Simulation summary

crystal & space group & functional & remark & result \\
\hline
face-centered cubic cobalt & - & GGA-PBEsol & - & volume of the unit cell 41.49 Å³; number of atoms in the cell 4; volume per atom 10.37 Å³ \\
La4 Ni3 Pd1 Zn2 & #8 & HSE & - & volume of the unit cell (20 atoms) 425.7 Å³ \\
Ag1 Li2 Sn1 & #225 & GGA-PBE & - & volume of the unit cell 278.3 Å³; number of formula units Z 4; volume per atom 17.39 Å³ \\
Sc2PS & C2/m & PET-MAD-S 1.6 (machine-learned potential) & - & volume of the unit cell 146.2 Å³; number of atoms in the cell 8 \\
Hg3 Mg1 S4 & #215 & PET-OMAD-S (machine-learned potential) & - & volume of the unit cell 196.3 Å³; number of formula units Z 1 \\
AlB2-type ScB2 & P6/mmm & r²SCAN & - & volume of the unit cell (3 atoms) 30.15 Å³ \\
Al3 Cu2 Se1 & #166 & r²SCAN & - & volume of the unit cell (hexagonal axes, 36 atoms) 616.0 Å³ \\
As3 P1 Sr2 Th2 & #166 & r2SCAN+rVV10 & - & volume of the unit cell (hexagonal axes) 1385 Å³; number of formula units Z 6; volume per atom 28.86 Å³ \\
Al4 Ir6 Ta1 V1 & #139 & DFT-LDA & - & volume of the unit cell 325.0 Å³; number of atoms in the cell 24; volume per atom 13.54 Å³ \\
Ca & Im-3m & PET-OMAD-S (machine-learned potential) & - & volume of the unit cell (2 atoms) 80.10 Å³ \\
Mg1 O6 Sc2 Zr1 & #14 & GGA-PBEsol & - & volume of the unit cell (Z = 2) 219.3 Å³ \\
Cd1 O2 Sn1 & #99 & DFT-LDA & - & volume of the unit cell 209.7 Å³; number of formula units Z 3; volume per atom 17.48 Å³ \\
Al2 B1 In1 N4 & #6 & GGA-PBE & - & volume of the unit cell (8 atoms) 85.52 Å³; volume per atom 10.69 Å³ \\
PtMn & P4/mmm & GGA-PBEsol & not the ground state & volume of the unit cell (2 atoms) 28.90 Å³ \\
B3N2P & I-4m2 & GGA-PBEsol & - & volume of the unit cell (12 atoms) 91.17 Å³ \\
In2B3AlAs6 & Cm & GGA-PBEsol & - & volume of the unit cell (24 atoms) 463.7 Å³; volume per atom 19.32 Å³ \\
Hf1 In1 Ti2 & #123 & r²SCAN & - & volume of the unit cell 76.58 Å³; number of atoms in the cell 4; volume per atom 19.14 Å³ \\
TmNi2P2 & I4/mmm & PBEsol+U & - & volume of the unit cell (Z = 2) 136.8 Å³ \\
Ba1 H1 I1 S1 & #186 & HSE & - & volume of the unit cell 273.7 Å³; number of atoms in the cell 8 \\
ThPt5Ga & R-3m & r²SCAN & - & volume of the unit cell (hexagonal axes) 748.9 Å³; number of atoms in the cell 42 \\
In16GeTe7S16 & Cmm2 & HSEsol & - & volume of the unit cell 2461 Å³; number of formula units Z 2 \\
YGaSn & P-62m & SevenNet-l3i5 (machine-learned potential) & - & volume of the unit cell (Z = 3) 213.7 Å³; volume per atom 23.74 Å³ \\
LaScF6 & R-3m & r²SCAN & - & volume of the unit cell (hexagonal axes) 311.0 Å³; number of atoms in the cell 24 \\
Hg1 Mg1 P4 Sn2 & #82 & r²SCAN & - & volume of the unit cell 403.4 Å³; number of formula units Z 2 \\
Sb6 Se2 Te7 & #8 & r2SCAN+D3(BJ) & - & volume of the unit cell (30 atoms) 945.1 Å³ \\
Gd1 La1 Pd2 Sb4 & #99 & GGA-PBE & - & volume of the unit cell (Z = 1) 200.1 Å³ \\
IrNiSi2 & Pmc21 & MACE-MPA-0 (machine-learned potential) & - & volume of the unit cell 106.4 Å³; number of atoms in the cell 8; volume per atom 13.31 Å³ \\
Y2MgCd3As2Se4 & Cm & r2SCAN+rVV10 & - & volume of the unit cell 621.6 Å³; number of formula units Z 2; volume per atom 25.90 Å³ \\
In2AlBP4 & Amm2 & PET-MAD-S 1.6 (machine-learned potential) & - & volume of the unit cell 327.0 Å³; number of formula units Z 2; volume per atom 20.44 Å³ \\
Cs1 Fe4 K1 S6 & #38 & r²SCAN & - & volume of the unit cell 594.0 Å³; number of atoms in the cell 24; volume per atom 24.75 Å³ \\
Hf1 O4 Pb1 & #65 & r2SCAN+rVV10 & - & volume of the unit cell 158.3 Å³; number of formula units Z 2 \\
L12 PtFe3 & Pm-3m & revPBE & - & volume of the unit cell 53.29 Å³; number of formula units Z 1; volume per atom 13.32 Å³ \\